We ran r2SCAN on Zr3Ti2Al4 in C2/m and found that its average atomic basin volume of zirconium from Bader analysis is 17.5 Å³, its average atomic basin volume of titanium from Bader analysis is 14.3 Å³ and its average atomic basin volume of aluminum from Bader analysis is 22.0 Å³.
We ran r2SCAN on Mg2Sr2Zn3 in C2/m, monoclinic and found that its average atomic basin volume of strontium from Bader analysis is 21.5 Å³, its average atomic basin volume of magnesium from Bader analysis is 12.0 Å³ and its average atomic basin volume of zinc from Bader analysis is 36.6 Å³.
When Ru2Th in Fd-3m, cubic is calculated with r2SCAN, the average atomic basin volume of thorium from Bader analysis is 20.2 Å³ and the average atomic basin volume of ruthenium from Bader analysis is 17.7 Å³.
We ran r2SCAN on BiMoO8Sc2 in Cmmm, orthorhombic and found that its average atomic basin volume of bismuth from Bader analysis is 14.7 Å³, its average atomic basin volume of scandium from Bader analysis is 8.5 Å³, its average atomic basin volume of molybdenum from Bader analysis is 8.6 Å³ and its average atomic basin volume of oxygen from Bader analysis is 13.6 Å³.